DFT results

According to PET-OMat-S (machine-learned potential), Ba2CN2H2 in P-3m1 has a volume of the unit cell (Z = 1) of 146.9 Å³ and a volume per atom of 20.99 Å³.

According to DFT (PBEsol), CsCl-type LaIn in Pm-3m has a cell volume (Z = 1) of 59.02 Å³ and a volume per atom of 29.51 Å³.